Computed values

[PBE] WIrO₄ [Cmmm]: cell volume = 136.0 Å³, number of atoms in the cell = 12
[r²SCAN+rVV10] Rb₂Cu₃Se₃ [Cmcm]: cell volume (Z = 4) = 911.4 Å³
[r2SCAN] Ba₅PbTa₃₆O₉₆ [C2]: cell volume (Z = 2) = 3618 Å³
[LAK] PtSb [F4̄3m]: cell volume (Z = 4) = 222.4 Å³
[r2SCAN] Mg₇TaN₂ [P6̄m2]: cell volume (Z = 1) = 171.1 Å³, volume per atom = 17.11 Å³
[r2SCAN] CuCdAlTe₃ [Cm]: cell volume (Z = 2) = 358.0 Å³
[optB86b-vdW] IrRu₇ [Fm3̄m]: cell volume = 436.5 Å³, number of atoms in the cell = 32
[PBEsol] Pb₆Te₃SeS₂ [Pmmm]: cell volume = 360.8 Å³, number of formula units Z = 1